First-principles data

formula & space group & case & method & result \\
\hline
BaCoGe & P4/nmm & (100) surface, 14.0 Å film & PBEsol & electron work function 2.64 eV \\
zinc-blende ZnS & F-43m & F$_\text{S}$ & HSE06 & E(1+/1−) - E$_{VBM}$ 2.66 eV; E$_{CBM}$ - E(1+/1−) 0.71 eV \\
BaCo$_2$(AsO$_4$)$_2$ & R-3 & - & r2SCAN+U & formation energy -1.86 eV atom⁻¹ \\
CoS & P4/m & - & r2SCAN & largest magnetic moment from the spin density integrated over an atomic sphere 2.05 μB; energy of the lowest competing magnetic order relative to the lowest altermagnetic order -27 meV per magnetic atom \\
La$_2$Co$_3$ & Fdd2 & - & r2SCAN & mean Bader charge on lanthanum atoms 1.14 e; mean Bader charge on cobalt atoms -0.76 e \\
K2SrNb6Cl18 & R-3 & (10-11) surface, ending in Cl over Sr, from the bulk band edges & HSE06 & E$_{vac}$ − E$_{CBM}$ 3.81 eV \\
Pd$_2$P$_2$O$_7$ & C2/m & - & r2SCAN & theoretical band gap 1.04 eV \\
La$_3$Ni$_2$As$_2$N$_3$ & I4/mmm & - & r2SCAN & dip position in the reflection spectrum 720 nm; reflectivity at the bottom of the spectral dip 24 % \\
Fe$_6$H & C2/m & - & r2SCAN & maximum local moment m$_{max}$ 2.82 μB; magnetization 2.53 T; abs(P(E$_F$)) 57 %; energy change from FM to the most stable non-FM ordering 15 meV per magnetic atom \\
In$_2$NP & Pmn2$_1$ & - & r2SCAN & lowest ω$_{opt}$(Γ) (< 0 if imaginary) 50.41 cm-1 \\
La$_6$BiAs$_3$P$_2$ & C2/m & - & r2SCAN+rVV10 & d$_{NN}$(La–As) 3.02 Å; d$_{NN}$(La–P) 3.03 Å; d$_{NN}$(La–Bi) 3.20 Å \\
TeO2 on MoSeS & - & - & HSE06 with r2SCAN's spin-orbit shift & theoretical E$_g$(MoSeS) 1.94 eV; theoretical E$_g$(TeO$_2$) 3.67 eV \\
Hf$_3$Co$_8$Ga & R3m & - & r2SCAN & mean atoms-in-molecules (AIM) basin volume for Hf 13.3 Å3; mean atoms-in-molecules (AIM) basin volume for Co 13.0 Å3; mean atoms-in-molecules (AIM) basin volume for Ga 14.7 Å3 \\
Zn$_2$NiO$_4$ & Imma & - & r2SCAN+U & Ni atomic magnetic moment μ(Ni) 0.60 μB \\
In$_4$Se$_5$S & Imm2 & - & HSE06 & theoretical band gap 0.76 eV \\
Tm$_2$Mn$_{12}$P$_7$ & P-6 & - & r2SCAN & mean Bader charge on thulium atoms 1.63 e; mean Bader charge on manganese atoms 0.57 e; mean Bader charge on phosphorus atoms -1.45 e \\
SrMgCu$_{10}$ & Pmmm & - & r2SCAN & Im ε$_{inter}$ at ħω = 3 eV 7.7; Im ε$_{inter}$ at ħω = 5 eV 4.0 \\
La$_5$Pt$_2$Si$_2$ & Cmce & - & r2SCAN & maximum ρλ over the transport axes 48.0 ×10⁻¹⁶ Ω m²; charge-current spin polarization P$_j$ -7 % \\
YAu$_3$Zn$_2$ & P-3m1 & - & r2SCAN & volume 18.5 Å^3/atom \\
Mn$_2$InO$_5$ & Pbam & - & r2SCAN+U & largest magnetic moment from the spin density integrated over an atomic sphere 3.28 μB; mean spin splitting ⟨ΔE$_s$⟩ of the filled bands (topmost 1 eV) 0.034 eV; avg. spin splitting (CBM to CBM + 1 eV) 0.014 eV; energy of the lowest competing magnetic order relative to the lowest altermagnetic order 1.7 meV per magnetic atom \\
Mo$_4$SiSe$_8$ & F-43m & - & r2SCAN+rVV10 & ρ$_{calc}$ 6.63 g/cc; atomization energy per atom 4.53 eV atom⁻¹ \\
In$_2$GaAlP$_4$ & P3m1 & pressure: 2 GPa & HSE06 & a-axis lattice constant 3.974 Å; c lattice constant 13.13 Å; ρ$_{calc}$ 4.162 g/cc; nearest-neighbor distance averaged over all atoms 2.412 Å; minimum first-shell distance around Ga 2.367 Å; longest Ga bond length in the first coordination shell 2.411 Å \\
Hf$_4$ZrN$_5$ & I4/m & - & the RPA on the rivals' mixture (on r2SCAN's orbitals) & RPA energy relative to competing phases 40 meV/atom \\
RbCuO$_2$ (110) surface & Cmcm & terminated by Rb over 2 O, from the bulk band edges & HSE06 & E$_{vac}$ − E$_{CBM}$ 1.70 eV \\